r²SCAN run on Sc8IrAl2 in Immm finished: E_hull = 54 meV atom⁻¹, cohesion energy = 4.64 eV/atom, N(E_F) = 0.78 per eV per atom, γ_band = 20.2 mJ/(mol K²), ρ_calc = 4.25 g/cc, ΔE_f with SOC = -0.410 eV/atom
r²SCAN run on MgPt2Al in Fm-3m finished: E_hull = 54 meV atom⁻¹, cohesion energy = 5.14 eV/atom, N(E_F) = 0.37 per eV per atom, γ_band = 3.48 mJ/(mol K²), ρ_calc = 12.37 g/cc, ΔE_f with SOC = -0.934 eV/atom
r²SCAN run on ScNiIrIn in F-43m finished: E_hull = 90 meV atom⁻¹, cohesion energy = 5.13 eV/atom, N(E_F) = 0.57 per eV per atom, γ_band = 5.32 mJ/(mol K²), ρ_calc = 10.65 g/cc, ΔE_f with SOC = -0.571 eV/atom
r²SCAN run on δ-U2Ti finished: E_hull = 0.0 meV atom⁻¹, cohesion energy = 5.30 eV/atom, N(E_F) = 1.39 per eV per atom, γ_band = 9.87 mJ/(mol K²), ρ_calc = 16 g/cc, ΔE_f with SOC = -0.102 eV/atom [experiment: density = 15.22 g/cm³]
r²SCAN run on Cr3S4-type FeTi2S4 in C2/m finished: E_hull = 2 meV atom⁻¹, cohesion energy = 5.02 eV/atom, N(E_F) = 0.39 per eV per atom, γ_band = 6.44 mJ/(mol K²), ρ_calc = 3.92 g/cc [experiment: density = 3.95 g/cm³ (heideite)]
r²SCAN run on Co2NiPt in Pmma finished: E_hull = 44 meV atom⁻¹, cohesion energy = 5.02 eV/atom, N(E_F) = 0.75 per eV per atom, γ_band = 7.04 mJ/(mol K²), ρ_calc = 12.88 g/cc, ΔE_f with SOC = -0.069 eV/atom
r²SCAN run on MnAuZn in P-62m finished: E_hull = 22 meV atom⁻¹, cohesion energy = 2.96 eV/atom, N(E_F) = 0.40 per eV per atom, γ_band = 2.85 mJ/(mol K²), ρ_calc = 11.04 g/cc, ΔE_f with SOC = -0.271 eV/atom
r²SCAN run on Sc5Ga2As in Amm2 finished: E_hull = 0.0 meV atom⁻¹, cohesion energy = 4.42 eV/atom, N(E_F) = 0.57 per eV per atom, γ_band = 10.80 mJ/(mol K²), ρ_calc = 4.46 g/cc